Crystal	Space group	Case	Functional	Result
PdSn<sub>4</sub> with 6/16 substitution of Sn atoms by Pb	-	-	DFT (r2SCAN)	volume change on forming from the elements -2.00 %; heat of formation -0.210 eV/atom; energy above competing phases 0.041 eV/atom
Pd<sub>6</sub>Y<sub>2</sub>B	Fm-3m	-	DFT (r2SCAN)	energy above hull 5 meV/atom; cohesive energy 5.18 eV/atom; states at Fermi level 1.07 per eV per atom; unenhanced Sommerfeld coefficient 22.68 mJ/(mol K²); density 9.43 g/cm³
W<sub>2</sub>Ti<sub>2</sub>C<sub>3</sub>(001) surface	C2/m	5.1-Å-thick slab	PBEsol+DMFT	electronic heat capacity coefficient γ 12.971 mJ/(mol K²)
IrSb<sub>3</sub>	Im-3	-	DFT (r2SCAN)	isochoric heat capacity (50 K) 31.6 J/(mol K); isochoric heat capacity (100 K) 68.8 J/(mol K); isochoric heat capacity (200 K) 90.0 J/(mol K); isochoric heat capacity (298 K) 95.2 J/(mol K); isochoric heat capacity (600 K) 98.8 J/(mol K); isochoric heat capacity (1000 K) 99.2 J/(mol K)
InPtPdLa	R3m	-	DFT (r2SCAN)	energy above hull 32 meV/atom; cohesive energy 4.96 eV/atom; states at Fermi level 0.52 per eV per atom; unenhanced Sommerfeld coefficient 4.88 mJ/(mol K²); density 10.32 g/cm³; formation energy with spin-orbit coupling -0.915 eV/atom
Al<sub>6</sub>NiRu<sub>3</sub>	Amm2	-	PBEsol+DMFT	electronic heat capacity coefficient γ 11.59 mJ/(mol K²)
Ga<sub>12</sub>PdLu<sub>4</sub>	Im-3m	-	DFT (r2SCAN)	energy above hull 0.0 meV/atom; cohesive energy 3.84 eV/atom; states at Fermi level 0.16 per eV per atom; unenhanced Sommerfeld coefficient 6.3 mJ/(mol K²); density 9.02 g/cm³
Ru<sub>3</sub>ZrY<sub>2</sub>	Cmmm	-	DFT (r2SCAN)	energy above hull 19 meV/atom; cohesive energy 5.92 eV/atom; states at Fermi level 0.50 per eV per atom; unenhanced Sommerfeld coefficient 7.02 mJ/(mol K²); density 8.46 g/cm³
AlCo<sub>8</sub>(001) surface	I4/mmm	3.5-Å-thick slab	PBEsol+DMFT	electronic heat capacity coefficient γ 577.53 mJ/(mol K²)
Y<sub>4</sub>C<sub>2</sub>Te	Cmcm	-	DFT (r2SCAN)	energy above hull 26 meV/atom; cohesive energy 5.64 eV/atom; states at Fermi level 0.35 per eV per atom; unenhanced Sommerfeld coefficient 5.81 mJ/(mol K²); density 5.57 g/cm³; formation energy with spin-orbit coupling -0.782 eV/atom
Ca3ScGa4	P4/mmm	-	DFT (r2SCAN)	energy above hull 55 meV/atom; cohesive energy 3.22 eV/atom; states at Fermi level 0.47 per eV per atom; unenhanced Sommerfeld coefficient 8.80 mJ/(mol K²); density 4.06 g/cm³
NaLiNiH4	I4mm	-	DFT (r2SCAN)	energy above hull 10 meV/atom; cohesive energy 2.67 eV/atom; states at Fermi level 0.02 per eV per atom; unenhanced Sommerfeld coefficient 0.35 mJ/(mol K²); density 2.49 g/cm³
CuGd<sub>2</sub>O<sub>4</sub>	I4/mmm	under an applied pressure of 2 GPa	PBEsol+DMFT	electronic heat capacity coefficient γ 3.339 mJ/(mol K²)
Ta<sub>4</sub>GaSe<sub>8</sub>	F-43m	-	DFT (r2SCAN)	energy above hull 2 meV/atom; cohesive energy 5.10 eV/atom; states at Fermi level 0.56 per eV per atom; unenhanced Sommerfeld coefficient 17.0 mJ/(mol K²); density 8.32 g/cm³; formation energy with spin-orbit coupling -0.881 eV/atom
Ta4VRu3	Pmmm	-	DFT (r2SCAN)	energy above hull 19 meV/atom; cohesive energy 7.31 eV/atom; states at Fermi level 0.50 per eV per atom; unenhanced Sommerfeld coefficient 9.52 mJ/(mol K²); density 14.35 g/cm³; formation energy with spin-orbit coupling -0.394 eV/atom
La2Co2GaC	Immm	-	DFT (r2SCAN)	energy above hull 0.0 meV/atom; cohesive energy 4.98 eV/atom; states at Fermi level 0.54 per eV per atom; unenhanced Sommerfeld coefficient 7.68 mJ/(mol K²); density 6.99 g/cm³